Simulation summary

crystal; space group; functional; result
Cs4SrH6; R-3c; r2SCAN+rVV10; "mean Bader charge on cesium atoms 0.76 e; mean Bader charge on strontium atoms 1.49 e; mean Bader charge on hydrogen atoms -0.76 e"
ScCrNbO6; P-31c; r2SCAN+U; "mean Bader charge on scandium atoms 2.19 e; mean Bader charge on chromium atoms 2.08 e; mean Bader charge on niobium atoms 2.87 e; mean Bader charge on oxygen atoms -1.19 e"
NaFe3Cl12; R3c; r2SCAN+U+rVV10; "mean Bader charge on sodium atoms 0.89 e; mean Bader charge on iron atoms 1.59 e; mean Bader charge on chlorine atoms -0.47 e"
Pt6Cu5; P-1; r2SCAN meta-GGA; "mean Bader charge on platinum atoms -0.30 e; mean Bader charge on copper atoms 0.36 e"
Ca8Pd3Ag2; Cmmm; r2SCAN meta-GGA; "mean Bader charge on calcium atoms 1.27 e; mean Bader charge on palladium atoms -1.99 e; mean Bader charge on silver atoms -2.08 e"
La2Ni6B; R-3m; r2SCAN meta-GGA; "mean Bader charge on lanthanum atoms 1.24 e; mean Bader charge on nickel atoms -0.32 e; mean Bader charge on boron atoms -0.54 e"
AgMgIrCl6; P-31c; r2SCAN meta-GGA; "mean Bader charge on silver atoms 0.67 e; mean Bader charge on magnesium atoms 1.73 e; mean Bader charge on iridium atoms 1.05 e; mean Bader charge on chlorine atoms -0.58 e"
La2Ni5Cu5; Pmmm; r2SCAN meta-GGA; "mean Bader charge on lanthanum atoms 1.48 e; mean Bader charge on nickel atoms -0.34 e; mean Bader charge on copper atoms -0.25 e"
Sc13Al2; P-1; r2SCAN meta-GGA; "mean Bader charge on scandium atoms 0.49 e; mean Bader charge on aluminum atoms -2.67 e"
PbCdZnCl6; P-31c; r2SCAN+rVV10; "mean Bader charge on lead atoms 1.38 e; mean Bader charge on cadmium atoms 1.23 e; mean Bader charge on zinc atoms 1.24 e; mean Bader charge on chlorine atoms -0.64 e"
CaHf2WO8; Cmmm; r2SCAN meta-GGA; "mean Bader charge on calcium atoms 1.61 e; mean Bader charge on hafnium atoms 2.73 e; mean Bader charge on tungsten atoms 3.20 e; mean Bader charge on oxygen atoms -1.28 e"
Tm6UO12; R-3; r2SCAN meta-GGA; "mean Bader charge on thulium atoms 2.20 e; mean Bader charge on uranium atoms 2.98 e; mean Bader charge on oxygen atoms -1.35 e"